Calculated properties

crystal & space group & system & method & remark & result & measured \\
\hline
digold sulfide & Pn$\bar{3}$m & +1% (001) biaxial strain & PBEsol+D3 & - & calculated energy band gap 1.8 eV & - \\
HgSrSbH & P$\bar{3}$m1 & element: Sr & PBEsol, harmonic & - & DFT-PBEsol per-axis ⟨u²⟩^(1/2) of Sr at T = 298 K 0.138 Å & - \\
B1 zirconium(IV) carbide & - & under biaxial strain of +2.25% in the (001) plane, other dimensions fixed & rev-vdW-DF2 & - & density of states within about 0.2 eV of the Fermi energy 0.155 states/eV per atom; average v$_F$ 5.525 10⁵ m/s; strain energy per atom 22.45 meV per atom; mean in-plane normal stress in the tension-positive convention 11.69 GPa & - \\
SrSn3Te4 & Pm-3m & - & r2SCAN & - & electron band mass 0.13 m₀ & - \\
TaW$_7$ & P$\bar{4}$m2 & - & PBEsol & without LO-TO splitting & maximum zone-center phonon frequency (no LO-TO splitting) 262 cm⁻¹ & - \\
AuLa & Cmcm & at 1 GPa & SevenNet-l3i5 (machine-learned potential) & - & minimum optical phonon frequency ω$_{min}$ at the Γ point (imaginary modes negative) 41.90 cm⁻¹ & - \\
Ca4CoO5 & R-3m & - & r2SCAN+U & the magnetic order is undecided & largest local moment 2.65 Bohr magnetons; energy of the lowest non-ferromagnetic order relative to the ferromagnetic state -0.3 meV per magnetic atom & - \\
Pd$_3$Y$_2$Si$_2$ & Pbam & - & r2SCAN & - & cell volume per atom 18 A^3/atom & - \\
ordered In$_{0.4}$Ga$_{0.4}$Al$_{0.2}$Sb & R3m & - & r2SCAN & - & lattice parameter along the a axis 4.465 Å; cell length c 54.76 Å; calculated density 5.296 g/cm3; average nearest-neighbor distance 2.705 Å; closest atom–atom distance 2.652 Å & - \\
AuLuGe & P6$_3$mc & - & PBE & doubtful & density of states within about 0.2 eV of the Fermi energy 0.146 states/eV per atom & - \\
wurtzite aluminium nitride & P6$_3$mc & -1% (0001) biaxial strain & GW (G0W0@PBE) & - & calculated energy band gap 5.9 eV & unstrained AlN (adamantine, P63mc): band gap 6.2 eV (300 K) \\
LaNi3Cu2Ge3 & Cmcm & - & r2SCAN & - & energy above the convex hull of competing phases 39 meV per atom; cohesive energy per atom 4.56 eV per atom; electronic DOS g(E$_F$) 0.59 per eV per atom & - \\
HfK$_2$S$_3$ & C2/m & - & G0W0@r2SCAN, before the exciton & - & calculated G0W0 band gap without excitonic effects 4.05 eV & - \\
InSbTe$_3$ & R3m & two-dimensional (2D) nanosheet, 3-layer & PBE+D3(BJ) & - & cleaving energy 0.5 J m⁻² & - \\
Hg2NI & Fd-3m & - & r2SCAN+rVV10 & - & calculated density 8.51 g/cm3; energy above the convex hull of competing phases 390 meV per atom; cohesive energy per atom 1.70 eV per atom & - \\
KSi$_2$P$_3$ & C2/c & - & r2SCAN+rVV10 & - & calculated density 2.34 g/cm3; energy above the convex hull of competing phases -86 meV per atom; cohesive energy per atom 3.97 eV per atom & - \\